First-principles data

crystal, symmetry, system, theory, remark, result
stannite CuZn2InS4, I-42m, electrons, HSE06+SOC, -, Seebeck coefficient at 900 K (doping 1e+18 per cm³) -429 μV/K; Seebeck coefficient at 900 K (doping 1e+19 per cm³) -237 μV/K; Seebeck coefficient at 900 K (doping 1e+20 per cm³) -88 μV/K
NaBaCoH6, F-43m, [110]–[001] shear strain: +2.25%, vdW-DF2, -, energy relative to the unstrained cell 0.213 meV/atom; shear stress 0.231 GPa
TiPdGe, P31m, "substitutional chromium impurity at the titanium site (Cr_Ti), 1 in every 9 substituted", MACE-MPA-0 (machine-learned potential), -, substitution energy 1.48 eV
TiAuZn4, P6/mmm, -, GGA-PBEsol, -, "resistivity times mean free path, ρλ (in the basal plane) 13.76 10⁻¹⁶ Ω m²; resistivity times mean free path, ρλ (along c) 8.379 10⁻¹⁶ Ω m²; Poisson's ratio (Hill average) 0.321; longitudinal speed of sound in a polycrystal 4.477 km/s; transverse speed of sound in a polycrystal 2.297 km/s; elastic Debye temperature 312.9 K"
RbAlF4(001) on Ca2Ge(001), -, -, r2SCAN+rVV10, -, work of separation 0.136 J/m²; shortest distance across 3.46 Å; interface dipole -1.02 eV
zinc gallium oxide, I4_1/amd, "substitutional silver impurity at the gallium site (Ag_Ga), 1 in every 8 substituted", GGA-PBEsol, "doubtful: the moment doesn't fit the electron count, so bands are partly filled on this k-mesh", net spin moment of the cell 1.833 μB; largest spin moment on one atom 0.645 μB
AgGaOS, P21/c, holes, r2SCAN+SOC, "The undoped crystal's own electrons and holes change the coefficient by 10 μV/K or more up to 10¹⁸ per cm³ at 900 K, and the second set's often at heavier doping and lower temperature too. Those values hang on the gap, and on giving electrons and holes the same relaxation time. r2SCAN usually makes a gap too narrow. HSE06 gives these bands a gap of 1.91 eV", highest power factor over relaxation time (300 K) 30 ×10¹⁰ W/(m K² s); highest power factor over relaxation time (600 K) 49 ×10¹⁰ W/(m K² s); highest power factor over relaxation time (900 K) 59 ×10¹⁰ W/(m K² s)
Sc4PdAg2Al, R-3m, -, r²SCAN, -, field gradient Vzz (Al) -0.64 ×10²¹ V/m²; field gradient's asymmetry (Al) 0.00; quadrupole coupling size (Al) 2.27 MHz; highest NQR line (Al) 0.681 MHz